{"compound": "orthorhombic intermetallic NiRuAl₃", "space_group": "Cmme, no. 67", "system": "2:2 superlattice", "method": "DFT (PBEsol)", "electronic DOS in a window of about ±0.4 eV centered on the Fermi energy [states/eV per atom]": 0.388}
{"compound": "tetragonal strontium hafnate", "space_group": "I4/mcm, no. 140", "experimental value": "SrHfO3 (monoclinic): formation enthalpy = -1827 kJ/mol; SrHfO3 (orthorhombic perovskite, Pnma): density = 7.6 g/cm³", "method": "r2SCAN meta-GGA", "convex hull distance ΔE_hull [meV per atom]": 7, "cohesion energy [eV/atom]": 6.98, "ρ_calc [g/cm^3]": 7.63, "formation energy with SOC [eV/atom]": -3.643}